First-principles data

Q: What does MACE-MPA-0 (machine-learned potential) give for TlHI2 (I4/mcm)?
A: The cell volume V (Z = 4) is 565.9 Å³.

Q: What does DFT-PBEsol give for orthorhombic RuVO4 (Cmmm)?
A: The cell volume V is 118.7 Å³, the number of formula units Z is 2 and the volume per atom is 9.890 Å³.

Q: What does DFT-r2SCAN give for BaCu8Si4 (I4/mcm)?
A: The cell volume V (52 atoms) is 745.2 Å³ and the volume per atom is 14.33 Å³.

Q: What does vdW-DF-C09 give for Hf3Sn (Pm-3m)?
A: The cell volume V is 84.65 Å³ and the number of formula units Z is 1.

Q: What does DFT-r2SCAN give for orthorhombic Ti4GeN2 (Cmcm)?
A: The cell volume V is 344.7 Å³ and the number of atoms in the cell is 28.

Q: What does DFT-PBEsol give for RbKRhF6 (F-43m)?
A: The cell volume V is 593.5 Å³ and the number of formula units Z is 4.

Task: estimate the BEEF-vdW result for monoclinic Au5Ge (C2/m) (remark: doubtful: it relaxed to a cell whose proportions differ from the given one's by over 8%).
Answer: cell volume V 226.0 Å³ and number of formula units Z 2

Q: What does DFT-PBEsol give for triclinic Cu2Ga4S6IBr (P1) (remark: doubtful: it relaxed to a cell whose proportions differ from the given one's by over 8%)?
A: The cell volume V is 305.7 Å³ and the number of atoms in the cell is 14.

Q: What does DFT-r2SCAN give for rhombohedral Rh3InPbS2 (R-3m)?
A: The cell volume V (hexagonal axes, Z = 3) is 386.0 Å³ and the volume per atom is 18.38 Å³.

Q: What does DFT-r2SCAN give for Sr6Mg2P (P21/c)?
A: The cell volume V is 794.7 Å³, the number of formula units Z is 2 and the volume per atom is 44.15 Å³.

Q: What does r2SCAN+U give for orthorhombic Fe2OF3 (Amm2)?
A: The cell volume V (Z = 2) is 139.2 Å³.

Task: estimate the DFT-r2SCAN result for tetragonal SrAg4In8 (I4/mmm).
Answer: cell volume V (26 atoms) 599.0 Å³

Task: estimate the DFT-PBE result for SrGaSnH (P3m1).
Answer: cell volume V 90.36 Å³ and number of atoms in the cell 4

Q: What does PET-OMat-S (machine-learned potential) give for WC-type ZrSe (P-6m2)?
A: The cell volume V (Z = 1) is 40.45 Å³.

Q: What does vdW-DF-cx give for rhombohedral KAlNCl (R3m)?
A: The cell volume V (hexagonal axes, Z = 3) is 311.1 Å³ and the volume per atom is 25.93 Å³.

Q: What does DFT (LDA) give for monoclinic OsAlO4 (P21/c) (remark: doubtful)?
A: The cell volume V (Z = 2) is 114.9 Å³ and the volume per atom is 9.576 Å³.

Task: estimate the DFT-r2SCAN result for trigonal Ca3Cr2H12 (P-3m1).
Answer: cell volume V (Z = 1) 175.6 Å³

Q: What does PET-MAD-S 1.6 (machine-learned potential) give for monoclinic Nb2W8Mo (C2/m)?
A: The cell volume V (22 atoms) is 358.3 Å³.

Task: estimate the DFT-PBEsol result for hexagonal PbTe (lead telluride) (P63/mmc).
Answer: cell volume V (4 atoms) 135.7 Å³

Task: estimate the PBE+D3(BJ) result for orthorhombic Sb2Se3 (antimony selenide) (Pnma).
Answer: cell volume V (20 atoms) 529.1 Å³

Q: What does MACE-MPA-0 (machine-learned potential) give for monoclinic InGaO3 (Cm)?
A: The cell volume V (Z = 4) is 249.0 Å³ and the volume per atom is 12.45 Å³.

Task: estimate the r2SCAN+rVV10 result for V3TeBr7 (P3m1).
Answer: cell volume V (Z = 1) 287.9 Å³

Task: estimate the optB86b-vdW result for monoclinic CO2 (carbon dioxide) (C2).
Answer: cell volume V (Z = 44) 1335 Å³ and volume per atom 10.11 Å³

Task: estimate the SOGGA result for orthorhombic ZrTiSiGeTe2 (Pmm2).
Answer: cell volume V 115.4 Å³ and number of formula units Z 1